Calculated properties

SbSBr in Pnma by r²SCAN + SOC -> intrinsic electrical conductivity in the a direction divided by the relaxation time at 900 K 3.7e-05 ×10¹⁸ per Ω m s, undoped electrical conductivity over relaxation time along the b axis at 900 K 0.00020 ×10¹⁸ per Ω m s, intrinsic c-axis conductivity normalised by the relaxation time τ at 900 K 7.9e-05 ×10¹⁸ per Ω m s
Ca3SiO in #221 by r²SCAN + SOC (remark: The undoped crystal's own electrons and holes change the coefficient by 10 μV/K or more up to 10¹⁸ per cm³ at 300 K, up to 10¹⁹ at 600 K and up to 10¹⁹ at 900 K, and the second set's often at heavier doping and lower temperature too. Those values hang on the gap, and on giving electrons and holes the same relaxation time. r2SCAN usually makes a gap too narrow. HSE06 gives these bands a gap of 0.46 eV) -> 300 K conductivity-to-relaxation-time ratio (undoped) 0.062 ×10¹⁸ per Ω m s, 600 K conductivity-to-relaxation-time ratio (undoped) 0.89 ×10¹⁸ per Ω m s, 900 K conductivity-to-relaxation-time ratio (undoped) 2.8 ×10¹⁸ per Ω m s
BiCa3As in #59 by HSE06 + SOC -> intrinsic electrical conductivity in the a direction divided by the relaxation time at 600 K 0.0010 ×10¹⁸ per Ω m s, intrinsic electrical conductivity in the a direction divided by the relaxation time at 900 K 0.037 ×10¹⁸ per Ω m s, undoped electrical conductivity over relaxation time along the b axis at 600 K 0.00079 ×10¹⁸ per Ω m s, undoped electrical conductivity over relaxation time along the b axis at 900 K 0.025 ×10¹⁸ per Ω m s, intrinsic c-axis conductivity normalised by the relaxation time τ at 600 K 0.00081 ×10¹⁸ per Ω m s, intrinsic c-axis conductivity normalised by the relaxation time τ at 900 K 0.034 ×10¹⁸ per Ω m s
W2CuYO8 in #2 by r²SCAN + SOC (remark: The undoped crystal's own electrons and holes change the coefficient by 10 μV/K or more up to 10¹⁸ per cm³ at 900 K, and the second set's often at heavier doping and lower temperature too. Those values hang on the gap, and on giving electrons and holes the same relaxation time. r2SCAN usually makes a gap too narrow. HSE06 gives these bands a gap of 2.35 eV) -> 600 K conductivity-to-relaxation-time ratio (undoped) 3.3e-05 ×10¹⁸ per Ω m s, 900 K conductivity-to-relaxation-time ratio (undoped) 0.0034 ×10¹⁸ per Ω m s
Al2Ca3P4 in #15 by r²SCAN + SOC -> largest principal value of the undoped σ/τ tensor at 900 K 0.00056 ×10¹⁸ per Ω m s, second-highest principal conductivity over scattering time at 900 K without doping 0.00025 ×10¹⁸ per Ω m s, smallest principal value of intrinsic σ/τ at 900 K 0.00020 ×10¹⁸ per Ω m s
Cu2BaGeS4 in #152 by r²SCAN + SOC -> intrinsic electrical conductivity in the a direction divided by the relaxation time at 900 K 0.00086 ×10¹⁸ per Ω m s, intrinsic c-axis conductivity normalised by the relaxation time τ at 900 K 0.00071 ×10¹⁸ per Ω m s
Ag2SiTe3 in #9 by HSE06 + SOC -> largest principal value of the undoped σ/τ tensor at 600 K 0.00044 ×10¹⁸ per Ω m s, largest principal value of the undoped σ/τ tensor at 900 K 0.018 ×10¹⁸ per Ω m s, second-highest principal conductivity over scattering time at 600 K without doping 0.00022 ×10¹⁸ per Ω m s, second-highest principal conductivity over scattering time at 900 K without doping 0.0090 ×10¹⁸ per Ω m s, smallest principal value of intrinsic σ/τ at 600 K 0.00022 ×10¹⁸ per Ω m s, smallest principal value of intrinsic σ/τ at 900 K 0.0081 ×10¹⁸ per Ω m s
AlYC in #63 by HSE06 + SOC -> intrinsic c-axis conductivity normalised by the relaxation time τ at room temperature 260 ×10¹⁸ per Ω m s, intrinsic c-axis conductivity normalised by the relaxation time τ at 600 K 260 ×10¹⁸ per Ω m s, intrinsic c-axis conductivity normalised by the relaxation time τ at 900 K 270 ×10¹⁸ per Ω m s
LaIr4B4 in P42/n by HSE06 + SOC -> 300 K conductivity-to-relaxation-time ratio (undoped) 120 ×10¹⁸ per Ω m s, 600 K conductivity-to-relaxation-time ratio (undoped) 110 ×10¹⁸ per Ω m s, 900 K conductivity-to-relaxation-time ratio (undoped) 110 ×10¹⁸ per Ω m s
Bi2Ge3S6 in #12 by HSE06 + SOC -> 300 K conductivity-to-relaxation-time ratio (undoped) 0.00049 ×10¹⁸ per Ω m s, 600 K conductivity-to-relaxation-time ratio (undoped) 0.059 ×10¹⁸ per Ω m s, 900 K conductivity-to-relaxation-time ratio (undoped) 0.37 ×10¹⁸ per Ω m s
MgCaSrAsP in #36 by r²SCAN + SOC -> intrinsic electrical conductivity in the a direction divided by the relaxation time at 900 K 0.0012 ×10¹⁸ per Ω m s, undoped electrical conductivity over relaxation time along the b axis at 900 K 0.00025 ×10¹⁸ per Ω m s, intrinsic c-axis conductivity normalised by the relaxation time τ at 900 K 0.00059 ×10¹⁸ per Ω m s
Ba2CaGa2As4 in C2/m by r²SCAN + SOC (remark: The undoped crystal's own electrons and holes change the coefficient by 10 μV/K or more up to 10¹⁸ per cm³ at 300 K, up to 10²⁰ at 600 K and up to 10²⁰ at 900 K, and the second set's often at heavier doping and lower temperature too. Those values, of which some even have their sign reversed, hang on the gap, and on giving electrons and holes the same relaxation time. r2SCAN usually makes a gap too narrow. HSE06 gives these bands a gap of 0.52 eV) -> largest principal value of the undoped σ/τ tensor at room temperature 0.10 ×10¹⁸ per Ω m s, largest principal value of the undoped σ/τ tensor at 600 K 2.4 ×10¹⁸ per Ω m s, largest principal value of the undoped σ/τ tensor at 900 K 9.1 ×10¹⁸ per Ω m s, second-highest principal conductivity over scattering time at room temperature without doping 0.046 ×10¹⁸ per Ω m s, second-highest principal conductivity over scattering time at 600 K without doping 0.93 ×10¹⁸ per Ω m s, second-highest principal conductivity over scattering time at 900 K without doping 2.9 ×10¹⁸ per Ω m s